Computed values

Crystal, Symmetry, Case, Theory, Remark, Result
Pb3ZnS3Se, P3m1, -, MACE-MPA-0 (machine-learned potential), without LO-TO splitting, highest phonon wavenumber at q = 0 (without LO–TO splitting) 270 cm⁻¹
BaSrZnAs2(100) surface, Cmc21, "top layer BaSrZnAs2, then BaSrZnAs2", r2SCAN+rVV10, -, "shift of the outer Sr atoms toward the vacuum, relative to the slab midplane -0.21 angstrom; shift of the outer As atoms toward the vacuum, relative to the slab midplane 0.03 angstrom; shift of the outer Ba atoms toward the vacuum, relative to the slab midplane 0.05 angstrom; shift of the outer Zn atoms toward the vacuum, relative to the slab midplane -0.14 angstrom"
GaTeI, Pmn21, -, HSE06, -, theoretical bandgap in the monolayer limit 2.54 eV
Hf2Ga, I4/mcm, -, r2SCAN, -, number of 5d electrons per hafnium atom in filled states 3.0; Hf 5d-band center vs. EF (occupied states) -1.24 eV; number of 4s electrons per gallium atom in filled states 1.0; Ga 4s-band center vs. EF (occupied states) -6.61 eV; number of 4p electrons per gallium atom in filled states 2.5; Ga 4p-band center vs. EF (occupied states) -2.43 eV
CaNi6Ge4, P-6m2, -, r2SCAN, -, real permittivity ε′ at 633 nm -2.0; imaginary dielectric function ε2(633 nm) 21
thoreaulite (SnTa2O6), -, "1s core orbital of oxygen, reference: IrO2, in space group 136", r2SCAN, -, VBM-referenced binding energy (BE) 529.31 eV; shift in binding energy -0.69 eV; initial-state contribution to the core-level shift -1.99 eV; final-state contribution to the CLS 1.29 eV
Y2Pt2NiPdIn2, P3m1, 2/2 SL, vdW-DF-C09, -, N(E) within ~0.4 eV of EF 0.572 states/eV per atom
Ti2IrAl5, C2/m, -, TM, -, N(E) within ~0.2 eV of EF 0.516 states/eV per atom
La4Ti3O8S4, C2, -, r2SCAN, -, bulk modulus B0 96 GPa
K2TcI6, P21/c, -, r2SCAN+rVV10, -, mean on-site interatomic force constant (IFC) for K 20 N/m; mean on-site interatomic force constant (IFC) for Tc 154 N/m; mean on-site interatomic force constant (IFC) for I 56 N/m
Cs5BaMg6Mn6Bi12, Pmmm, -, r2SCAN, -, largest site-resolved magnetic moment 4.35 Bohr magnetons; saturation magnetisation μ_0M_s 0.28 T; magnitude of the spin polarization at the Fermi level 100 %; energy of the lowest non-ferromagnetic order relative to the ferromagnetic state 12 meV per magnetic atom
Hf3Ni4As4, Pm, -, r2SCAN, -, net magnetization 0.00 μ_B/atom
Co2Ge3, C2/c, -, PBEsol, -, elastic Debye temperature θD 392.5 K
Pb2(C2O4)Cl2, C2/m, holes, r2SCAN with spin–orbit coupling, -, largest ratio of power factor to scattering time at 300 K 22 ×10¹⁰ W/(m K² s); largest ratio of power factor to scattering time at 600 K 40 ×10¹⁰ W/(m K² s); largest ratio of power factor to scattering time at 900 K 47 ×10¹⁰ W/(m K² s)
La4Mn2As5, P-3m1, -, r2SCAN+rVV10, -, net magnetization 0.00 μ_B/atom
ScPd4CuGa2, P4/mmm, -, r2SCAN, -, ρλ figure of merit along the worst transport axis 16.5 ×10⁻¹⁶ Ω m²